Calculated properties

crystal; space group; functional; result
RbTl2UCl8; P2/m; r2SCAN+rVV10; "principal EFG component Vzz at the Rb site -4.26 ×10²¹ V/m²; EFG asymmetry parameter η at the Rb site 0.06; Rb quadrupolar coupling constant CQ (absolute value) 13.7 MHz; highest ν_NQR(Rb) 6.88 MHz; principal EFG component Vzz at the Tl site 20.7 ×10²¹ V/m²; EFG asymmetry parameter η at the Tl site 0.62"
NaTi3Bi5; P6/mmm; r2SCAN+rVV10; "principal EFG component Vzz at the Na site 0.11 ×10²¹ V/m²; EFG asymmetry parameter η at the Na site 0.00; Na quadrupolar coupling constant CQ (absolute value) 0.284 MHz; highest ν_NQR(Na) 0.142 MHz; principal EFG component Vzz at the Ti site -6.03 ×10²¹ V/m²; EFG asymmetry parameter η at the Ti site 0.48"
Y2Rh5CuB2; P4/mbm; r2SCAN; "principal EFG component Vzz at the B site 0.35 ×10²¹ V/m²; EFG asymmetry parameter η at the B site 0.65; B quadrupolar coupling constant CQ (absolute value) 0.344 MHz; highest ν_NQR(B) 0.184 MHz"
ordered LaGe0.5Si1.5; Imm2; r2SCAN; "principal EFG component Vzz at the Ge site -9.89 ×10²¹ V/m²; EFG asymmetry parameter η at the Ge site 0.65; Ge quadrupolar coupling constant CQ (absolute value) 46.9 MHz; highest ν_NQR(Ge) 7.54 MHz"
LiCrP2O7; P2_1; r2SCAN+U; "principal EFG component Vzz at the Li site 0.154 ×10²¹ V/m²; EFG asymmetry parameter η at the Li site 0.78; Li quadrupolar coupling constant CQ (absolute value) 0.149 MHz; highest ν_NQR(Li) 0.082 MHz; principal EFG component Vzz at the Cr site 1.27 ×10²¹ V/m²; EFG asymmetry parameter η at the Cr site 0.67"
SrBi2Cu2O4Se2; I4/mmm; r2SCAN+rVV10; "principal EFG component Vzz at the Sr site -9.20 ×10²¹ V/m²; EFG asymmetry parameter η at the Sr site 0.00; Sr quadrupolar coupling constant CQ (absolute value) 67.8 MHz; highest ν_NQR(Sr) 11.3 MHz; principal EFG component Vzz at the Bi site -25.4 ×10²¹ V/m²; EFG asymmetry parameter η at the Bi site 0.00"
C9H10N4O2S; P-1; r2SCAN+rVV10; "principal EFG component Vzz at the S site 20.1 ×10²¹ V/m²; EFG asymmetry parameter η at the S site 0.99; S quadrupolar coupling constant CQ (absolute value) 33.7 MHz; highest ν_NQR(S) 19.4 MHz"
Y2ZnO4; C2/m; r2SCAN; "principal EFG component Vzz at the Zn site -15.7 ×10²¹ V/m²; EFG asymmetry parameter η at the Zn site 0.07; Zn quadrupolar coupling constant CQ (absolute value) 46.2 MHz; highest ν_NQR(Zn) 13.8 MHz"
AgNi2AuO4; P-6m2; r2SCAN+U; "principal EFG component Vzz at the Ag site -19.0 ×10²¹ V/m²; EFG asymmetry parameter η at the Ag site 0.00; EFG asymmetry parameter η at the Ni site 0.00"
KPb2Br5; P2_1/c; r2SCAN+rVV10; "principal EFG component Vzz at the K site 0.80 ×10²¹ V/m²; EFG asymmetry parameter η at the K site 0.41; K quadrupolar coupling constant CQ (absolute value) 1.16 MHz; highest ν_NQR(K) 0.598 MHz"
NiP2O7; P-1; r2SCAN+U; "principal EFG component Vzz at the Ni site -1.90 ×10²¹ V/m²; EFG asymmetry parameter η at the Ni site 0.40; Ni quadrupolar coupling constant CQ (absolute value) 7.43 MHz; highest ν_NQR(Ni) 3.81 MHz"
RbTlAs2O6; C2/c; r2SCAN; "principal EFG component Vzz at the As site -19.6 ×10²¹ V/m²; EFG asymmetry parameter η at the As site 0.47; As quadrupolar coupling constant CQ (absolute value) 147 MHz; highest ν_NQR(As) 76.4 MHz"
LiTl2LaBr6; P2_1/c; r2SCAN+rVV10; "principal EFG component Vzz at the Li site -0.015 ×10²¹ V/m²; EFG asymmetry parameter η at the Li site 0.88; Li quadrupolar coupling constant CQ (absolute value) 0.014 MHz; highest ν_NQR(Li) 0.008 MHz; principal EFG component Vzz at the Tl site -3.97 ×10²¹ V/m²; EFG asymmetry parameter η at the Tl site 0.21"
Cu2Cr3NbS8; C2; r2SCAN; "principal EFG component Vzz at the Cu site -2.53 ×10²¹ V/m²; EFG asymmetry parameter η at the Cu site 0.68; Cu quadrupolar coupling constant CQ (absolute value) 13.4 MHz; highest ν_NQR(Cu) 7.21 MHz; principal EFG component Vzz at the Nb site 1.10 ×10²¹ V/m²; EFG asymmetry parameter η at the Nb site 0.54"
BaZnSiO4; P63; r2SCAN; "principal EFG component Vzz at the Zn site 3.22 ×10²¹ V/m²; EFG asymmetry parameter η at the Zn site 0.60; Zn quadrupolar coupling constant CQ (absolute value) 9.50 MHz; highest ν_NQR(Zn) 2.68 MHz; principal EFG component Vzz at the Si site 0.52 ×10²¹ V/m²; EFG asymmetry parameter η at the Si site 0.80"
La3SnTe2; C2/c; r2SCAN+rVV10; "principal EFG component Vzz at the Sn site -2.06 ×10²¹ V/m²; EFG asymmetry parameter η at the Sn site 0.06"
Ir2AuGa2; P4/mbm; r2SCAN; "principal EFG component Vzz at the Ga site -7.23 ×10²¹ V/m²; EFG asymmetry parameter η at the Ga site 0.84; Ga quadrupolar coupling constant CQ (absolute value) 29.9 MHz; highest ν_NQR(Ga) 16.6 MHz"
SbS8Cl3; P-1; r2SCAN+rVV10; "principal EFG component Vzz at the Sb site -23.2 ×10²¹ V/m²; EFG asymmetry parameter η at the Sb site 0.25; Sb quadrupolar coupling constant CQ (absolute value) 305 MHz; highest ν_NQR(Sb) 90.4 MHz"
LiRaRhF6; P312; r2SCAN; "principal EFG component Vzz at the Rh site 0.37 ×10²¹ V/m²; EFG asymmetry parameter η at the Rh site 0.00; principal EFG component Vzz at the F site 13.5 ×10²¹ V/m²; EFG asymmetry parameter η at the F site 0.14"
SrAc2S4; I-42d; r2SCAN+rVV10; "principal EFG component Vzz at the Sr site 2.64 ×10²¹ V/m²; EFG asymmetry parameter η at the Sr site 0.00; Sr quadrupolar coupling constant CQ (absolute value) 19.5 MHz; highest ν_NQR(Sr) 3.25 MHz; principal EFG component Vzz at the Ac site 12.3 ×10²¹ V/m²; EFG asymmetry parameter η at the Ac site 0.34"
C14H20N6NiS4; P-1; r2SCAN+rVV10; "principal EFG component Vzz at the Ni site -15.7 ×10²¹ V/m²; EFG asymmetry parameter η at the Ni site 0.59; Ni quadrupolar coupling constant CQ (absolute value) 61.6 MHz; highest ν_NQR(Ni) 32.6 MHz"
ZrRhIrPt; Pmmm; r2SCAN; "principal EFG component Vzz at the Zr site 1.34 ×10²¹ V/m²; EFG asymmetry parameter η at the Zr site 0.93; Zr quadrupolar coupling constant CQ (absolute value) 5.72 MHz; highest ν_NQR(Zr) 1.53 MHz; principal EFG component Vzz at the Rh site -2.62 ×10²¹ V/m²; EFG asymmetry parameter η at the Rh site 0.78"
Y2NiSb2; P6_3/mmc; r2SCAN; "principal EFG component Vzz at the Y site -0.57 ×10²¹ V/m²; EFG asymmetry parameter η at the Y site 0.00; principal EFG component Vzz at the Ni site 1.17 ×10²¹ V/m²; EFG asymmetry parameter η at the Ni site 0.00; Ni quadrupolar coupling constant CQ (absolute value) 4.59 MHz; highest ν_NQR(Ni) 2.29 MHz"
K3ThU2O9; P3m1; r2SCAN+U; "principal EFG component Vzz at the Th site -5.84 ×10²¹ V/m²; EFG asymmetry parameter η at the Th site 0.00; Th quadrupolar coupling constant CQ (absolute value) 439 MHz; highest ν_NQR(Th) 132 MHz"
MgCoSn3; C2/m; r2SCAN; "principal EFG component Vzz at the Mg site 2.13 ×10²¹ V/m²; EFG asymmetry parameter η at the Mg site 0.65; Mg quadrupolar coupling constant CQ (absolute value) 10.3 MHz; highest ν_NQR(Mg) 2.88 MHz; principal EFG component Vzz at the Co site 1.88 ×10²¹ V/m²; EFG asymmetry parameter η at the Co site 0.36"
KLiBeH4; P21/m; r2SCAN; "principal EFG component Vzz at the K site 1.29 ×10²¹ V/m²; EFG asymmetry parameter η at the K site 0.75; K quadrupolar coupling constant CQ (absolute value) 1.87 MHz; highest ν_NQR(K) 1.02 MHz; principal EFG component Vzz at the Li site -0.083 ×10²¹ V/m²; EFG asymmetry parameter η at the Li site 0.34"
Rb5GaI6; C2/m; r2SCAN+rVV10; "principal EFG component Vzz at the Ga site -0.057 ×10²¹ V/m²; EFG asymmetry parameter η at the Ga site 0.13; Ga quadrupolar coupling constant CQ (absolute value) 0.234 MHz; highest ν_NQR(Ga) 0.117 MHz"
NaScGa2Cl6; P2_1/c; r2SCAN+rVV10; "principal EFG component Vzz at the Na site 0.25 ×10²¹ V/m²; EFG asymmetry parameter η at the Na site 0.15; Na quadrupolar coupling constant CQ (absolute value) 0.629 MHz; highest ν_NQR(Na) 0.316 MHz; principal EFG component Vzz at the Sc site -0.44 ×10²¹ V/m²; EFG asymmetry parameter η at the Sc site 0.67"
C20H28N6O6S2; P-1; r2SCAN+rVV10; "principal EFG component Vzz at the S site -1.40 ×10²¹ V/m²; EFG asymmetry parameter η at the S site 0.20; S quadrupolar coupling constant CQ (absolute value) 2.35 MHz; highest ν_NQR(S) 1.18 MHz"
FeCr2TiO6; P1; r2SCAN+U; "principal EFG component Vzz at the Fe site 18.9 ×10²¹ V/m²; EFG asymmetry parameter η at the Fe site 0.04; principal EFG component Vzz at the Ti site 3.11 ×10²¹ V/m²; EFG asymmetry parameter η at the Ti site 0.31; Ti quadrupolar coupling constant CQ (absolute value) 18.5 MHz; highest ν_NQR(Ti) 3.94 MHz"
RbK2Mg2F7; I4/mmm; r2SCAN; "principal EFG component Vzz at the Rb site 0.47 ×10²¹ V/m²; EFG asymmetry parameter η at the Rb site 0.00; Rb quadrupolar coupling constant CQ (absolute value) 1.53 MHz; highest ν_NQR(Rb) 0.764 MHz; principal EFG component Vzz at the K site -0.86 ×10²¹ V/m²; EFG asymmetry parameter η at the K site 0.00"
Ti10CuSn6; P-31m; r2SCAN; "principal EFG component Vzz at the Cu site 1.37 ×10²¹ V/m²; EFG asymmetry parameter η at the Cu site 0.80; Cu quadrupolar coupling constant CQ (absolute value) 7.27 MHz; highest ν_NQR(Cu) 4.01 MHz; principal EFG component Vzz at the Sn site 11.5 ×10²¹ V/m²; EFG asymmetry parameter η at the Sn site 0.71"